{"formula": "CuF6Mg", "sg": "P312", "xc": "r2SCAN + SOC", "orbital moments (spins along [−0.64 0 1], Cu) [μB]": 0.020, "orbital moments (spins along [120], Cu) [μB]": 0.019}